Calculated properties

Task: estimate the HSE12s result for rhombohedral Mg-Sn-Cu-Ag compound MgSnCu₃Ag (#160).
Answer: theoretical band gap 0.00 eV